Simulation summary

crystal	symmetry	method	result
Mg3Au4Al	P4/mmm	r²SCAN	elastic constant (C11) 166 GPa; elastic constant (C12) 51.8 GPa; elastic constant (C13) 92.5 GPa; elastic constant (C33) 117 GPa; elastic constant (C44) 57.5 GPa; elastic constant (C66) 16.4 GPa
triclinic C8H10ClN3O	No. 2	r²SCAN+rVV10	elastic constant (C11) 29.4 GPa; elastic constant (C12) 14.4 GPa; elastic constant (C13) 13.0 GPa; elastic constant (C22) 17.3 GPa; elastic constant (C23) 10.4 GPa; elastic constant (C33) 19.4 GPa
monoclinic Mn2Co2Al7	No. 12	r²SCAN	elastic constant (C11) 238 GPa; elastic constant (C12) 81.6 GPa; elastic constant (C13) 57.7 GPa; elastic constant (C22) 181 GPa; elastic constant (C23) 77.6 GPa; elastic constant (C33) 252 GPa
C20H31N8O11V3Zn2	P1	r²SCAN+rVV10	elastic constant (C45) -1.5 GPa; elastic constant (C46) 4.2 GPa; elastic constant (C56) 1.7 GPa